Simulation summary

| compound | symmetry | functional | remark | result |
|---|---|---|---|---|
| C8H16Cl5NbO2 | P-1 | r²SCAN+rVV10 | - | formation energy relative to the convex hull 90 meV/atom; atomisation energy per atom 4.23 eV per atom; density 1.84 g/cm³ |
| triclinic C₁₈H₁₀F₈ | P1̄ | r²SCAN+rVV10 | - | formation energy relative to the convex hull 262 meV/atom; atomisation energy per atom 5.20 eV per atom; density 1.73 g/cm³ |
| monoclinic Fe₃O₂F₄ | C2/m | r²SCAN+U | - | formation energy relative to the convex hull 40 meV/atom; density 4.47 g/cm³ |
| orthorhombic Ba₃Cu₃Sc₃InO₁₂ | I222 | r²SCAN+U | - | formation energy relative to the convex hull 0.0 meV/atom; density 5.75 g/cm³ |
| monoclinic Bi₂MgMnSe₄Br₂ | C2/m | r²SCAN+rVV10 | - | formation energy relative to the convex hull 7 meV/atom; atomisation energy per atom 3.33 eV per atom; density 6.24 g/cm³; SOC-corrected formation energy -0.861 eV per atom |
| C6H13Cl2NO2PtS | P-1 | r²SCAN+rVV10 | - | formation energy relative to the convex hull 299 meV/atom; atomisation energy per atom 4.07 eV per atom; density 2.57 g/cm³; SOC-corrected formation energy -0.263 eV per atom |
| monoclinic Sr₄GeN₄ | C2/c | r²SCAN | - | formation energy relative to the convex hull 24 meV/atom; atomisation energy per atom 4.12 eV per atom; density 4.87 g/cm³ |
| LiAcI4 | C2/m | r²SCAN+rVV10 | - | formation energy relative to the convex hull 101 meV/atom; atomisation energy per atom 3.46 eV per atom; density 4.89 g/cm³; SOC-corrected formation energy -1.569 eV per atom |
| monoclinic Rb₂Na₃InI₆ | C2/m | r²SCAN+rVV10 | - | formation energy relative to the convex hull 28 meV/atom; atomisation energy per atom 2.73 eV per atom; density 3.96 g/cm³; SOC-corrected formation energy -1.351 eV per atom |
| tetragonal BaSbSe₂F | P4/nmm | r²SCAN+rVV10 | - | formation energy relative to the convex hull 53 meV/atom; atomisation energy per atom 4.15 eV per atom; density 5.60 g/cm³; SOC-corrected formation energy -1.886 eV per atom |
| trigonal CsNpSeS | P3̄m1 | r²SCAN+rVV10 | - | formation energy relative to the convex hull 2 meV/atom; atomisation energy per atom 4.73 eV per atom; density 6.22 g/cm³; SOC-corrected formation energy -1.782 eV per atom |
| monoclinic KTmSiS₄ | P2₁ | r²SCAN | 4f levels left out | formation energy relative to the convex hull 0.0 meV/atom; density 3.55 g/cm³ |
| Sr2CePuO6 | P21/c | r²SCAN+U | - | formation energy relative to the convex hull 26 meV/atom; density 6.87 g/cm³ |
| U(P2S6)2 | I41/a | r²SCAN+rVV10 | - | formation energy relative to the convex hull 0.0 meV/atom; atomisation energy per atom 3.90 eV per atom; density 3.02 g/cm³; SOC-corrected formation energy -0.535 eV per atom |
| monoclinic Rb₂ScPu₃O₁₂ | C2 | r²SCAN | - | formation energy relative to the convex hull 78 meV/atom; atomisation energy per atom 5.40 eV per atom; density 5.92 g/cm³; SOC-corrected formation energy -2.752 eV per atom |
| trigonal RaZnPH | P3m1 | r²SCAN | - | formation energy relative to the convex hull 0.0 meV/atom; atomisation energy per atom 2.90 eV per atom; density 6.45 g/cm³; SOC-corrected formation energy -0.734 eV per atom |